Calculated properties

| crystal | symmetry | method | spectral position of the reflectivity minimum [nm] | reflectance at the dip minimum [%] |
|---|---|---|---|---|
| Nb4ZnGaC2 | No. 187 | r²SCAN | 600 | 45 |
| La3Ge7 | Cmmm | r²SCAN | 480 | 52 |
| MgZrAg2 | No. 123 | r²SCAN | 530 | 40 |
| CaCuAs2 | Cmcm | r²SCAN | 440 | 38 |
| K2CuCoF6 | No. 123 | r2SCAN+U | 700 | 3 |
| ThB12 | Fm-3m | r²SCAN | 720 | 17 |
| Ag3Br2Cl2 | P-1 | r2SCAN+rVV10 | 550 | 4 |
| Hf2RuAu3 | P4mm | r²SCAN | 690 | 44 |